BaSr2CaSb2O in I4mm, at 300 K
functional: r2SCAN+rVV10
50% quantile of the κ_L-weighted phonon frequency distribution for a 100 nm grain size: 53 cm-1
90% quantile of the κ_L-weighted phonon frequency distribution for a 100 nm grain size: 150 cm-1

γ-zinc phosphate, at 300 K
functional: DFT (r2SCAN)
50% quantile of the κ_L-weighted phonon frequency distribution for a 100 nm grain size: 61 cm-1
90% quantile of the κ_L-weighted phonon frequency distribution for a 100 nm grain size: 226 cm-1

CdZn3O4 in P3m1, at 300 K
functional: DFT (r2SCAN)
50% quantile of the κ_L-weighted phonon frequency distribution for a 100 nm grain size: 92 cm-1
90% quantile of the κ_L-weighted phonon frequency distribution for a 100 nm grain size: 189 cm-1

LaSF in P4/nmm, at 600 K
functional: DFT (r2SCAN)
50% quantile of the κ_L-weighted phonon frequency distribution for a 100 nm grain size: 77 cm-1
90% quantile of the κ_L-weighted phonon frequency distribution for a 100 nm grain size: 203 cm-1

AgAu₂O₄ in I4₁/a, at 600 K
functional: DFT (r2SCAN)
50% quantile of the κ_L-weighted phonon frequency distribution for a 100 nm grain size: 68 cm-1
90% quantile of the κ_L-weighted phonon frequency distribution for a 100 nm grain size: 179 cm-1

CsNdZnTe₃ in Cmcm, at 300 K
functional: r2SCAN+rVV10
50% quantile of the κ_L-weighted phonon frequency distribution for a 100 nm grain size: 34 cm-1
90% quantile of the κ_L-weighted phonon frequency distribution for a 100 nm grain size: 102 cm-1

Co2P2O7 in P21/c, at 300 K
functional: r2SCAN+U
50% quantile of the κ_L-weighted phonon frequency distribution for a 100 nm grain size: 93 cm-1
90% quantile of the κ_L-weighted phonon frequency distribution for a 100 nm grain size: 307 cm-1

Ba₂ZnSi₂S₇ in C2/c, at 300 K
functional: r2SCAN+rVV10
50% quantile of the κ_L-weighted phonon frequency distribution for a 100 nm grain size: 39 cm-1
90% quantile of the κ_L-weighted phonon frequency distribution for a 100 nm grain size: 124 cm-1

Ga2Si2O7 in P21/c, at 600 K
functional: DFT (r2SCAN)
50% quantile of the κ_L-weighted phonon frequency distribution for a 100 nm grain size: 85 cm-1
90% quantile of the κ_L-weighted phonon frequency distribution for a 100 nm grain size: 321 cm-1

La3WO6(BO3) in P63, at 300 K
functional: DFT (r2SCAN)
50% quantile of the κ_L-weighted phonon frequency distribution for a 100 nm grain size: 62 cm-1
90% quantile of the κ_L-weighted phonon frequency distribution for a 100 nm grain size: 389 cm-1

CrNbSe₄S in P2₁/m, at 300 K
functional: r2SCAN+rVV10
50% quantile of the κ_L-weighted phonon frequency distribution for a 100 nm grain size: 65 cm-1
90% quantile of the κ_L-weighted phonon frequency distribution for a 100 nm grain size: 130 cm-1

wurtzite-derived Mg2SbN3 in Cmc21, at 300 K
functional: DFT (r2SCAN)
50% quantile of the κ_L-weighted phonon frequency distribution for a 100 nm grain size: 114 cm-1
90% quantile of the κ_L-weighted phonon frequency distribution for a 100 nm grain size: 278 cm-1

SrFe₂O₄ in P2₁/m, at 600 K
functional: r2SCAN+U
50% quantile of the κ_L-weighted phonon frequency distribution for a 100 nm grain size: 83 cm-1
90% quantile of the κ_L-weighted phonon frequency distribution for a 100 nm grain size: 245 cm-1

Y2NiCoO6 in P21/c, at 600 K
functional: r2SCAN+U
50% quantile of the κ_L-weighted phonon frequency distribution for a 100 nm grain size: 89 cm-1
90% quantile of the κ_L-weighted phonon frequency distribution for a 100 nm grain size: 282 cm-1

ScFe₂Si₂ in Pbcm, at 600 K
functional: DFT (r2SCAN)
50% quantile of the κ_L-weighted phonon frequency distribution for a 100 nm grain size: 126 cm-1
90% quantile of the κ_L-weighted phonon frequency distribution for a 100 nm grain size: 258 cm-1

AsP₃ in Pm, at 300 K
functional: r2SCAN+rVV10
50% quantile of the κ_L-weighted phonon frequency distribution for a 100 nm grain size: 109 cm-1
90% quantile of the κ_L-weighted phonon frequency distribution for a 100 nm grain size: 248 cm-1

PbCl2-type thorium disulfide, at 300 K
functional: DFT (r2SCAN)
50% quantile of the κ_L-weighted phonon frequency distribution for a 100 nm grain size: 56 cm-1
90% quantile of the κ_L-weighted phonon frequency distribution for a 100 nm grain size: 211 cm-1

Ca₂SnBr₆ in P-31m, at 300 K
functional: r2SCAN+rVV10
50% quantile of the κ_L-weighted phonon frequency distribution for a 100 nm grain size: 36 cm-1
90% quantile of the κ_L-weighted phonon frequency distribution for a 100 nm grain size: 86 cm-1

YBi₂O₄Br in P4/mmm, at 300 K
functional: DFT (r2SCAN)
50% quantile of the κ_L-weighted phonon frequency distribution for a 100 nm grain size: 75 cm-1
90% quantile of the κ_L-weighted phonon frequency distribution for a 100 nm grain size: 313 cm-1

BaFe(SO₄)₂ in P-1, at 300 K
functional: r2SCAN+U
50% quantile of the κ_L-weighted phonon frequency distribution for a 100 nm grain size: 63 cm-1
90% quantile of the κ_L-weighted phonon frequency distribution for a 100 nm grain size: 176 cm-1

aluminum selenite in P6₃/m, at 300 K
functional: DFT (r2SCAN)
50% quantile of the κ_L-weighted phonon frequency distribution for a 100 nm grain size: 67 cm-1
90% quantile of the κ_L-weighted phonon frequency distribution for a 100 nm grain size: 154 cm-1

InGeS₃ in C2/m, at 600 K
functional: r2SCAN+rVV10
50% quantile of the κ_L-weighted phonon frequency distribution for a 100 nm grain size: 73 cm-1
90% quantile of the κ_L-weighted phonon frequency distribution for a 100 nm grain size: 192 cm-1

LaScS₃ in Pnma, at 300 K
functional: DFT (r2SCAN)
50% quantile of the κ_L-weighted phonon frequency distribution for a 100 nm grain size: 72 cm-1
90% quantile of the κ_L-weighted phonon frequency distribution for a 100 nm grain size: 260 cm-1

CaCu₃O₄ in Pm-3n, at 300 K
functional: DFT (r2SCAN)
50% quantile of the κ_L-weighted phonon frequency distribution for a 100 nm grain size: 117 cm-1
90% quantile of the κ_L-weighted phonon frequency distribution for a 100 nm grain size: 290 cm-1

NaSi₂N₃ in Cmc2₁, at 300 K
functional: DFT (r2SCAN)
50% quantile of the κ_L-weighted phonon frequency distribution for a 100 nm grain size: 166 cm-1
90% quantile of the κ_L-weighted phonon frequency distribution for a 100 nm grain size: 447 cm-1

CuAl₂AsSe₂ in I-4m2, at 600 K
functional: DFT (r2SCAN)
50% quantile of the κ_L-weighted phonon frequency distribution for a 100 nm grain size: 66 cm-1
90% quantile of the κ_L-weighted phonon frequency distribution for a 100 nm grain size: 135 cm-1

NaSr3SbO6 in R-3c, at 300 K
functional: DFT (r2SCAN)
50% quantile of the κ_L-weighted phonon frequency distribution for a 100 nm grain size: 78 cm-1
90% quantile of the κ_L-weighted phonon frequency distribution for a 100 nm grain size: 208 cm-1

Ce₃CuGeS₇ in P6₃, at 600 K
functional: DFT (r2SCAN)
50% quantile of the κ_L-weighted phonon frequency distribution for a 100 nm grain size: 42 cm-1
90% quantile of the κ_L-weighted phonon frequency distribution for a 100 nm grain size: 93 cm-1

RbGdO2 in R-3m, at 600 K
functional: DFT (r2SCAN)
50% quantile of the κ_L-weighted phonon frequency distribution for a 100 nm grain size: 88 cm-1
90% quantile of the κ_L-weighted phonon frequency distribution for a 100 nm grain size: 182 cm-1

Ca₃Mn₂Si₄O₁₄ in C2/c, at 300 K
functional: r2SCAN+U
50% quantile of the κ_L-weighted phonon frequency distribution for a 100 nm grain size: 77 cm-1
90% quantile of the κ_L-weighted phonon frequency distribution for a 100 nm grain size: 337 cm-1

NaSnP in P6₃mc, at 600 K
functional: r2SCAN+rVV10
50% quantile of the κ_L-weighted phonon frequency distribution for a 100 nm grain size: 63 cm-1
90% quantile of the κ_L-weighted phonon frequency distribution for a 100 nm grain size: 89 cm-1

Cu2MnSiTe4 in I-42m, at 300 K
functional: r2SCAN+rVV10
50% quantile of the κ_L-weighted phonon frequency distribution for a 100 nm grain size: 44 cm-1
90% quantile of the κ_L-weighted phonon frequency distribution for a 100 nm grain size: 96 cm-1